Calculated properties

HSE06+D3 run on HgGaCl4 (space group P-1, triclinic), pressurized to 4 GPa finished: longest Ga–X distance (X = first-shell neighbor) = 2.222 Å, volume strain εV = -20.56 %